r2SCAN gives Ca₂CrRuO₆ [P2₁/c] a volume of the unit cell (Z = 2) of 217.2 Å³.

PBEsol gives CoZnS2 [Cm] a unit cell volume (8 atoms) of 140.0 Å³.

HSE06 gives Zn₂GeSiP₄ [I-4] a unit cell volume of 313.4 Å³ and a number of formula units Z of 2.

r2SCAN predicts that In6Al2N3As5 [R3m] has a volume of the conventional unit cell (hexagonal axes, Z = 3) of 1046 Å³.

r2SCAN gives In₂AsP [Cm] a unit cell volume of 433.3 Å³ and a number of formula units Z of 4.

r²SCAN+rVV10 gives Mg3W4Se8Br6 [P312] a conventional cell volume (21 atoms) of 508.4 Å³.

SevenNet-0 (machine-learned potential) predicts that Mg₂CdZn₃O₆ [R3] has a conventional cell volume (hexagonal axes) of 469.0 Å³, a number of formula units Z of 3 and a volume per atom of 13.03 Å³.

PBE predicts that titanium aluminide [R-3m] has a unit cell volume (hexagonal axes, 6 atoms) of 100.8 Å³.

r2SCAN gives calcium orthovanadate [R-3m] a unit-cell volume (hexagonal axes, 39 atoms) of 540.9 Å³.

r2SCAN predicts that Lu₂Co₁₅Cu₂ [C2/m] has a cell volume V of 473.1 Å³ and a number of atoms in the cell of 38.

PBEsol predicts that Ta₂Nb₂V₂AsP₅ [Cm] has a conventional cell volume (24 atoms) of 358.3 Å³ and a volume per atom of 14.93 Å³.

HSE06+D3(BJ) predicts that Ca2N [R-3m] has a unit-cell volume (hexagonal axes) of 203.0 Å³ and a number of atoms in the cell of 9.

r²SCAN+U predicts that Sr₃LaMn₂W₂O₁₂ [P1] has a unit cell volume (20 atoms) of 261.0 Å³.

PBEsol gives CsCl-type VRu a volume of the conventional unit cell (2 atoms) of 26.21 Å³.

TM gives BeCd₂S₃ [I-4m2] a volume of the unit cell of 251.3 Å³ and a number of atoms in the cell of 12.

r²SCAN+rVV10 predicts that SrCaTi₂O₆ [Pmc2₁] has a unit-cell volume of 230.0 Å³ and a number of formula units Z of 2.

rev-vdW-DF2 gives TaWZrS₆ [Cm] a unit-cell volume (18 atoms) of 353.5 Å³.

PET-OMat-S (machine-learned potential) gives Ru₃Cu₂Al₅ [P2/m] a conventional cell volume (10 atoms) of 134.2 Å³ and a volume per atom of 13.42 Å³.

r²SCAN+rVV10 predicts that lanthanum(III) chloride [Pm-3m] has a unit cell volume (12 atoms) of 308.0 Å³ and a volume per atom of 25.67 Å³.

PBE0 gives L21 Ru₂TiSn a unit cell volume of 241.0 Å³, a number of atoms in the cell of 16 and a volume per atom of 15.06 Å³.

r²SCAN+U predicts that Sr12CoMo11O48 [C2] has a unit cell volume of 2098 Å³, a number of formula units Z of 2 and a volume per atom of 14.57 Å³.

r2SCAN gives Hf2InB [P63/mmc] a cell volume (8 atoms) of 151.8 Å³.

r2SCAN predicts that NiZnGe₆N₆ [Fm-3m] has a cell volume of 1737 Å³ and a number of formula units Z of 4.

MACE-MPA-0 (machine-learned potential) predicts that CuZn₃O₄ [P3m1] has a volume of the unit cell (8 atoms) of 98.17 Å³.

r2SCAN gives Nd2Ho2Ir3 [R-3m] a unit-cell volume (hexagonal axes) of 487.6 Å³ and a number of formula units Z of 3.

r2SCAN gives LuPt₂Cu [P4/mmm] a unit cell volume (4 atoms) of 64.24 Å³ and a volume per atom of 16.06 Å³.

r2SCAN predicts that VAu₄ [I4/m] has a conventional cell volume of 170.1 Å³ and a number of formula units Z of 2.

LDA predicts that Sr₂IrGe [R3m] has a unit cell volume (hexagonal axes, 12 atoms) of 373.4 Å³.

r2SCAN predicts that Na₆AsBi [P-6m2] has a volume of the unit cell of 221.8 Å³ and a number of atoms in the cell of 8.

r²SCAN+rVV10 gives CuFeI4 [I-42m] a unit cell volume (12 atoms) of 411.5 Å³.

LDA predicts that B1 barium telluride has a unit-cell volume of 322.3 Å³ and a number of atoms in the cell of 8.

r2SCAN gives Eu2AlH7 [C2/c] a volume of the unit cell (80 atoms) of 888.0 Å³.